First-principles data

[r2SCAN+rVV10] hexagonal GaN(112̄0)/orthorhombic LaInO₃(110): W_sep = 1.99 J/m^2, shortest interatomic distance across the interface = 1.86 angstrom, potential step due to the interface dipole = 1.13 eV
[r2SCAN+rVV10] bcc Li(100)/aragonite-type LaBO₃(101) (remark: this method failed a lab check: work of separation): W_sep = 0.90 J/m^2
[r2SCAN+rVV10] Im-3m Na(100) on Pnma MoO3(100) (remark: this method failed a lab check: work of separation): W_sep = 2.50 J/m^2
[r2SCAN+rVV10] tetragonal Sr₄As₂O(101)/trigonal Ge₂Sb₂Te₅(0001): W_sep = 0.607 J/m^2, shortest interatomic distance across the interface = 2.63 angstrom, potential step due to the interface dipole = -1.69 eV
[r2SCAN+rVV10] tetragonal InGaSb₂(100) [zincblende (110)]/orthorhombic ScAlN₂(100) [wurtzite (11-20)]: W_sep = 0.89 J/m^2, shortest interatomic distance across the interface = 1.96 angstrom, potential step due to the interface dipole = 2.56 eV
[r2SCAN+rVV10] TiSi₂(010) (Cmcm)/cubic InP(110) (remark: this method failed a lab check: work of separation): W_sep = 1.79 J/m^2
[r2SCAN+rVV10] P63/mmc InGaO3(11-20) on Pm-3m SrTiO3(110): W_sep = 1.50 J/m^2, shortest interatomic distance across the interface = 1.90 angstrom, potential step due to the interface dipole = -0.64 eV
[r2SCAN+rVV10] cubic VN(100)/orthorhombic Li₂PdO₂(011) (remark: this method failed a lab check: work of separation): W_sep = 1.07 J/m^2
[r2SCAN+rVV10] Fm-3m CsH(100) on P4/nmm AcOBr(001): W_sep = 0.18 J/m^2, shortest interatomic distance across the interface = 3.89 angstrom, potential step due to the interface dipole = -0.45 eV
[r2SCAN+rVV10] chalcopyrite MgGeP₂(001)/tetragonal SrO₂(001): W_sep = 2.25 J/m^2, shortest interatomic distance across the interface = 1.59 angstrom, potential step due to the interface dipole = 1.94 eV
[r2SCAN+rVV10] tetragonal Cu₂CdSnS₄(001)/cubic PbTiO₃(100): W_sep = 0.832 J/m^2, shortest interatomic distance across the interface = 1.95 angstrom, potential step due to the interface dipole = -0.0858 eV
[r2SCAN+rVV10] fcc Au(100)/rhombohedral CuGaO₂(011̄2) (remark: this method failed a lab check: work of separation): W_sep = 1.16 J/m^2
[r2SCAN+rVV10] tetragonal BPO₄(100)/TiO₂(110) (P4₂/mnm): W_sep = 0.966 J/m^2, shortest interatomic distance across the interface = 1.48 angstrom, potential step due to the interface dipole = 2.41 eV
[r2SCAN+rVV10] interface between CuPd(110) and Ti-terminated Ti₂AlC(0001) (211 MAX type) (remark: this method failed its lab check): W_sep = 4.77 J/m^2, adhesion energy W_ad (capped at twice the metal's surface energy) = 3.90 J/m^2, wetting angle = 0 deg
[r2SCAN+rVV10] β-Mo₂N(001)/tetragonal SrHBr(001) (remark: this method failed a lab check: work of separation): W_sep = 0.59 J/m^2
[r2SCAN+rVV10] rock-salt NaI(100)/orthorhombic BaSiO₃(001): W_sep = 0.508 J/m^2, shortest interatomic distance across the interface = 2.30 angstrom, potential step due to the interface dipole = 1.47 eV
[r2SCAN+rVV10] interface between Ti(0001) and Hf-terminated SrHfO₃(101) (orthorhombic perovskite type) (remark: this method failed a lab check: a work of adhesion's change between two substrates): W_sep = 2.20 J/m^2, adhesion energy W_ad (capped at twice the metal's surface energy) = 2.20 J/m^2, wetting angle = 95 deg
[r2SCAN+rVV10] rutile IrO₂(100)/cubic CdSe(110) (remark: this method failed a lab check: work of separation): W_sep = 1.17 J/m^2
[r2SCAN+rVV10] fcc Ag(100)/tetragonal ZrSiSe(001): W_sep = 0.92 J/m^2, shortest interatomic distance across the interface = 2.64 angstrom, contact potential difference Φ(Ag) − Φ(ZrSiSe) = -0.61 eV
[r2SCAN+rVV10] orthorhombic NiSi(001)/wolframite InNbO₄(010) (remark: this method failed a lab check: work of separation): W_sep = 2.27 J/m^2
[r2SCAN+rVV10] C15 YNi₂(100)/CsCl-type NdHg(110): W_sep = 2.45 J/m^2, shortest interatomic distance across the interface = 2.55 angstrom, contact potential difference Φ(YNi₂) − Φ(NdHg) = 0.450 eV
[r2SCAN+rVV10] Pm-3n Nb3Ge(100) on Pm-3m TmTl(100), fit 2: W_sep = 3.56 J/m^2, shortest interatomic distance across the interface = 2.86 angstrom, contact potential difference Φ(Nb₃Ge) − Φ(TmTl) = 0.195 eV
[r2SCAN+rVV10] fcc Al(100)/monoclinic Nb₂Se(001): W_sep = 1.38 J/m^2, shortest interatomic distance across the interface = 2.76 angstrom, contact potential difference Φ(Al) − Φ(Nb₂Se) = 0.749 eV
[r2SCAN+rVV10] cubic Nb₃Pt(110)/cubic ZnS(110) (remark: this method failed a lab check: work of separation): W_sep = 2.26 J/m^2
[r2SCAN+rVV10] I4/mcm CoSn2(110) on Fm-3m PtSn2(111): W_sep = 1.56 J/m^2, shortest interatomic distance across the interface = 2.42 angstrom, contact potential difference Φ(CoSn₂) − Φ(PtSn₂) = 0.19 eV
[r2SCAN+rVV10] F-43m VFeSb(110) on Fm-3m ZrO2(110): W_sep = 1.75 J/m^2, shortest interatomic distance across the interface = 1.86 angstrom, potential step due to the interface dipole = 1.41 eV
[r2SCAN+rVV10] Au(111) on Mo2C(111) (ζ-Fe2N structure): W_sep = 2.84 J/m^2, adhesion energy W_ad (capped at twice the metal's surface energy) = 2.45 J/m^2, wetting angle = 0 deg, interfacial distance = 1.67 angstrom
[r2SCAN+rVV10] bcc W(110)/α-Pt₂Si(101): W_sep = 3.85 J/m^2, shortest interatomic distance across the interface = 2.56 angstrom, contact potential difference Φ(W) − Φ(Pt₂Si) = -0.0655 eV
[r2SCAN+rVV10] tetragonal ZrAl₃(001)/orthorhombic PbCl₂(100) (remark: this method failed a lab check: work of separation): W_sep = 0.94 J/m^2
[r2SCAN+rVV10] β-W(100)/cubic ScAs(100): W_sep = 2.74 J/m^2, shortest interatomic distance across the interface = 2.47 angstrom, contact potential difference Φ(W) − Φ(ScAs) = 0.94 eV
[r2SCAN+rVV10] fcc Ag(100)/orthorhombic SiSe₂(110) (remark: this method failed a lab check: work of separation): W_sep = 0.407 J/m^2
[r2SCAN+rVV10] hexagonal CdS(101̄0)/monoclinic HfO₂(111̄): W_sep = 0.801 J/m^2, shortest interatomic distance across the interface = 2.36 angstrom, potential step due to the interface dipole = 0.628 eV